Calculations on scheelite-type LiMo2O8Y (I-4, tetragonal) with r2SCAN meta-GGA yield a net spin moment of 0.0 μ_B/atom. Calculations on orthorhombic FeHO3P (Pmn21, orthorhombic) with r2SCAN+U yield a net spin moment of 0.0 μ_B/atom. Calculations on BaAg2C4 (P6/mmm) with r2SCAN+rVV10 yield a net spin moment of 0.0 μ_B/atom. With r2SCAN+U, we obtain for CdNiFe4O8 (R3m) a net spin moment of 0.9 μ_B/atom. Calculations on hexagonal intermetallic LaZn4Ga (P-6m2, hexagonal) with DFT (PBEsol) yield a net spin moment of 0.0 μ_B/atom. With r2SCAN+rVV10, we obtain for rhombohedral Ba3Br4H2S2 (R3m, rhombohedral) a net spin moment of 0.0 μ_B/atom. Calculations on FeSnF8 (C2/m) with r2SCAN+U yield a net spin moment of 0.0 μ_B/atom. With r2SCAN+rVV10, we obtain for monoclinic NaPa3O8 (sodium protactinium oxide) (C2/m, monoclinic) a net spin moment of 0.0 μ_B/atom. Calculations on orthorhombic Re5MnB2 (rhenium manganese boride) (Amm2, orthorhombic) with r2SCAN meta-GGA yield a net spin moment of 0.0 μ_B/atom. With r2SCAN+rVV10, we obtain for tetragonal Eu2Se4Si (I-42d, tetragonal) a net spin moment of 2.0 μ_B/atom. Calculations on LuAgOSe (Pmn21) with r2SCAN+rVV10 yield a net spin moment of 0.0 μ_B/atom. With r2SCAN meta-GGA, we obtain for TiC (P63/mmc) a net spin moment of 0.0 μ_B/atom. Calculations on monoclinic Rb3TlF6 (rubidium thallium fluoride) (P21/c, monoclinic) with r2SCAN meta-GGA yield a net spin moment of 0.0 μ_B/atom. Calculations on cubic CaNiF3 (calcium nickel fluoride) (Pm-3m, cubic) with r2SCAN meta-GGA yield a net spin moment of 0.3 μ_B/atom. With r2SCAN meta-GGA, we obtain for Rb2TlGaTe4 (I-42m) a net spin moment of 0.0 μ_B/atom. With DFT (PBE), we obtain for tetragonal CeHSi2Zr2 (P4/mmm, tetragonal) a net spin moment of 0.0 μ_B/atom. Calculations on LiYGe (Pnma) with r2SCAN meta-GGA yield a net spin moment of 0.0 μ_B/atom. With DFT (PBE), we obtain for monoclinic Li3IrO4 (lithium iridium oxide) (P2/c, monoclinic) a net spin moment of 0.0 μ_B/atom. With DFT (PBEsol), we obtain for tetragonal SrPdN (strontium palladium nitride) (P42/mmc, tetragonal) a net spin moment of 0.0 μ_B/atom. Calculations on orthorhombic YNiBeSi (yttrium nickel beryllium silicide) (Cmcm, orthorhombic) with DFT (PBEsol) yield a net spin moment of 0.0 μ_B/atom. With r2SCAN meta-GGA, we obtain for tetragonal GeLaPt2Si (P4/nmm, tetragonal) a net spin moment of 0.0 μ_B/atom. With r2SCAN meta-GGA, we obtain for hexagonal B6C3Ce2Hf (P6/mmm, hexagonal) a net spin moment of 0.0 μ_B/atom. Calculations on tetragonal BaMn2P2 (barium manganese phosphide) (I4/mmm, tetragonal) with r2SCAN+rVV10 yield a net spin moment of 0.0 μ_B/atom. Calculations on orthorhombic intermetallic Ca5PdCd2 (Fmmm, orthorhombic) with r2SCAN meta-GGA yield a net spin moment of 0.0 μ_B/atom.